1. Pt6SnPb (space group P4/mmm): PET-OMAD-S (machine-learned potential) conventional cell volume 131.6 Å³, number of formula units Z 1
2. In2Ga5PBi6 (space group R3m): PBEsol conventional cell volume (hexagonal axes, Z = 3) 1330 Å³, volume per atom 31.66 Å³
3. rubidium palladium selenide (Rb2PdSe2) (space group Immm): r2SCAN+rVV10 conventional cell volume 288.3 Å³, number of formula units Z 2, volume per atom 28.83 Å³
4. calcium palladium tin germanide (Ca2Pd2Sn3Ge) (space group Cm): PBEsol conventional cell volume 346.2 Å³, number of formula units Z 2
5. Sn3Ge3SeSTe4 (space group Cm): PET-OMat-S (machine-learned potential) conventional cell volume (24 atoms) 695.5 Å³, volume per atom 28.98 Å³
6. BeInAlSe3S (space group P1): mBEEF conventional cell volume 166.4 Å³, number of formula units Z 1, volume per atom 23.77 Å³
7. CsO4Br (space group F-43m): SevenNet-l3i5 (machine-learned potential) conventional cell volume 592.2 Å³, number of formula units Z 4
8. SrGa4O7 (space group C2/c): MACE-MPA-0+D3(BJ) (machine-learned potential) conventional cell volume (48 atoms) 695.7 Å³
9. strontium vanadium oxide (SrVO2) (space group R-3m): r2SCAN (remark: not the ground state) conventional cell volume (hexagonal axes, Z = 3) 155.6 Å³
10. GePtS2Te2 (space group P-3m1): rev-vdW-DF2 conventional cell volume 131.4 Å³, number of atoms in the cell 6, volume per atom 21.89 Å³
11. SnSi5C6 (space group P31m): r2SCAN conventional cell volume (12 atoms) 133.7 Å³, volume per atom 11.14 Å³
12. intermetallic Sc4Cu3Ag (space group Im-3m): PBEsol conventional cell volume 277.6 Å³, number of formula units Z 2
13. cubic Tl2SiF6: PBE conventional cell volume (36 atoms) 655.9 Å³
14. copper hafnium oxide (Cu3HfO4) (space group C2/m): r2SCAN conventional cell volume 208.3 Å³, number of atoms in the cell 16
15. YNi2SiAs (space group Fmm2): PBEsol conventional cell volume (Z = 4) 298.8 Å³
16. Li5Bi4S9 (space group I4/mmm): r2SCAN+rVV10 conventional cell volume 747.4 Å³, number of atoms in the cell 36
17. cadmium indium tin oxide (CdIn2SnO6) (space group P-6m2): r2SCAN conventional cell volume (Z = 1) 138.6 Å³
18. Ga8C (space group P21/m): r2SCAN conventional cell volume 1286 Å³, number of formula units Z 8
19. BaPt3B (space group P4mm): r2SCAN conventional cell volume 87.75 Å³, number of formula units Z 1, volume per atom 17.55 Å³
20. YHf2ZrN4 (space group P21/m): r2SCAN conventional cell volume 197.8 Å³, number of atoms in the cell 16
21. intermetallic VIr5 (space group Amm2): r2SCAN conventional cell volume (12 atoms) 168.5 Å³
22. iridium platinum phosphide (Ir3Pt2P2) (space group Pmmn): r2SCAN+rVV10 conventional cell volume 406.0 Å³, number of atoms in the cell 28
23. Rb2Li2Zn2TeS3 (space group C2): HSE06 conventional cell volume 485.6 Å³, number of atoms in the cell 20
24. intermetallic HfRuIn (space group I4mm): r2SCAN conventional cell volume 354.1 Å³, number of formula units Z 6, volume per atom 19.67 Å³
25. RePd2 (space group Cmcm): HISS conventional cell volume (Z = 4) 172.0 Å³
26. Mo3WAu8 (space group Imm2): EAM (force field) conventional cell volume 418.1 Å³, number of formula units Z 2
27. barium strontium vanadium oxide (BaSr2V2O8) (space group R-3m): PBE+U conventional cell volume (hexagonal axes) 591.2 Å³, number of formula units Z 3
28. intermetallic V5Mo4Al (space group P4/mmm): r2SCAN conventional cell volume 143.7 Å³, number of formula units Z 1
29. BaPt3Ga5 (space group Cmcm): r2SCAN conventional cell volume (36 atoms) 700.9 Å³
30. yttrium zirconium sulfide (Y2Zr2S7) (space group C2/m): HSE06 conventional cell volume 627.2 Å³, number of atoms in the cell 22
31. zirconium tungsten oxide (ZrW3O8) (space group Cm): r2SCAN conventional cell volume (24 atoms) 309.7 Å³
32. Ti3As4O12 (space group Ccc2): HSE06 conventional cell volume (76 atoms) 1009 Å³